PET-OMat-S (machine-learned potential) predicts that NiCr2TiO6 in R3, rhombohedral has a unit-cell volume (hexagonal axes) of 309.0 Å³ and a number of atoms in the cell of 30.
r²SCAN+rVV10 gives Sr2Zn(OH)6 in P21/c a unit-cell volume (30 atoms) of 280.5 Å³.
DFT (r2SCAN) predicts that Ni2Cu3Au4 in I4/mmm, tetragonal has a unit-cell volume of 251.8 Å³ and a number of formula units Z of 2.
DFT (LDA) predicts that CdCl2-type NiCl2 has a unit-cell volume (hexagonal axes, Z = 3) of 160.0 Å³.